Computed values

formula; symmetry; case; lab value; method; remark; result
TlNbO3; R-3; -; -; r2SCAN+U+rVV10; -; mean electron effective mass 1.23 m_e
half-Heusler TiRuSb; F-43m, No. 216; -; -; r2SCAN; -; "density 7.82 g/cm³; energy above competing phases 92 meV/atom; cohesive energy 5.04 eV/atom; states at Fermi level 0.99 per eV per atom"
Y10Mg11In12O44; P-1, No. 2; -; -; r2SCAN; -; volume 13.5 Å³/atom
FeAl3; P42/mnm; -; -; r2SCAN; -; volume 15.2 Å³/atom
BP with 10^19 beryllium dopant atoms per cubic centimetre, synthesized at 1100 °C with the anion share set to 0.25; -; -; -; VASP (PBEsol); in holes, at the solubility limit; log10 of the doping limit per cm³ 19.76
KAu3Sn2; Cmcm, No. 63; -; -; r2SCAN; -; net magnetic moment 0.00 μB/atom
gallium nitride; -; lattice parameters set to AlN values; unstrained GaN (2H, P63mc): static permittivity 8.9; LDA; -; static dielectric constant 9.0
NaNbSi2O7·3H2O; P1, No. 1; -; -; r2SCAN; -; "density 2.88 g/cm³; energy above competing phases 30 meV/atom; cohesive energy 4.99 eV/atom"